Calculated properties

## SnPb2O6 (C2/m)
DFT-HSE06 results
cell volume: 250.4 Å³
number of formula units Z: 2
volume per atom: 13.91 Å³

## SiGe (P6_3mc)
GFN1-xTB (tight binding) results
volume of the unit cell: 185.1 Å³
number of atoms in the cell: 8
volume per atom: 23.14 Å³